Calculated properties

We ran PBEsol+D3(BJ)+U on chalcopyrite As2CdSn and found that its unit cell volume is 435.2 Å³, its number of formula units Z is 4 and its volume per atom is 27.20 Å³.
When IInS (#14) is calculated with DFT-HSE06, the unit cell volume (Z = 4) is 461.2 Å³.